Calculations on Na2Mg5(PO4)4 (P-1, No. 2) with DFT-r2SCAN yield an electron effective mass mn* (density of states) of 0.48 m_0, an effective density of states in the conduction band at room temperature of 8.3e+18 cm^-3, an energy separation between the two lowest conduction bands of 2.52 eV, a hole effective mass of 7.5 m_0, a hole density-of-states effective mass of 10 m_0 and a valence band effective density of states Nv at room temperature of 8.2e+20 cm^-3. Calculations on NiFe3Cr2(PO4)6 (P1) with r2SCAN+U yield an electron effective mass mn* (density of states) of 14 m_0, an effective density of states in the conduction band at room temperature of 1.3e+21 cm^-3, an energy offset of the next same-spin conduction band of 2.41 eV, a hole effective mass of 32 m_0, a hole density-of-states effective mass of 14 m_0 and a valence band effective density of states Nv at room temperature of 1.4e+21 cm^-3. Calculations on CsGdCr2O8 (P-3m1, No. 164) with DFT-r2SCAN yield an electron effective mass mn* (density of states) of 3.1 m_0, an effective density of states in the conduction band at room temperature of 1.4e+20 cm^-3, an energy offset of the next same-spin conduction band of 0.00 eV, a hole effective mass of 5.7 m_0, a hole density-of-states effective mass of 7.1 m_0 and a valence band effective density of states Nv at room temperature of 4.7e+20 cm^-3. With r2SCAN+rVV10, we obtain for C10H10BrClN2OS (P-1) an electron effective mass mn* (density of states) of 2.5 m_0, an effective density of states in the conduction band at room temperature of 9.6e+19 cm^-3, an energy separation between the two lowest conduction bands of 0.00 eV, a hole effective mass of 6.9 m_0, a hole density-of-states effective mass of 4.6 m_0 and a valence band effective density of states Nv at room temperature of 2.5e+20 cm^-3. With DFT-r2SCAN, we obtain for Zn2Ge3O8 (P4_332, No. 212) an electron effective mass mn* (density of states) of 0.29 m_0, an effective density of states in the conduction band at room temperature of 4e+18 cm^-3, an energy separation between the two lowest conduction bands of 2.45 eV, a hole effective mass of 4.2 m_0, a hole density-of-states effective mass of 13 m_0 and a valence band effective density of states Nv at room temperature of 1.1e+21 cm^-3. Calculations on YInMo2O8 (P-3m1, No. 164) with r2SCAN+U yield an electron effective mass mn* (density of states) of 3.8 m_0, an effective density of states in the conduction band at room temperature of 1.9e+20 cm^-3, an energy separation between the two lowest conduction bands of 0.00 eV, a hole effective mass of 2.6 m_0, a hole density-of-states effective mass of 2.8 m_0 and a valence band effective density of states Nv at room temperature of 1.2e+20 cm^-3. With r2SCAN+rVV10, we obtain for C16H8S3 (Pmn2_1, No. 31) an electron effective mass mn* (density of states) of 6.2 m_0, an effective density of states in the conduction band at room temperature of 3.9e+20 cm^-3, an energy separation between the two lowest conduction bands of 0.00 eV, a hole effective mass of 2.6 m_0, a hole density-of-states effective mass of 3.8 m_0 and a valence band effective density of states Nv at room temperature of 1.8e+20 cm^-3. With DFT-r2SCAN, we obtain for RbKBeH4 (Cmcm) an electron effective mass mn* (density of states) of 0.76 m_0, an effective density of states in the conduction band at room temperature of 1.7e+19 cm^-3, an energy separation between the two lowest conduction bands of 0.12 eV, a hole effective mass of 1.7 m_0, a hole density-of-states effective mass of 1.7 m_0 and a valence band effective density of states Nv at room temperature of 5.6e+19 cm^-3.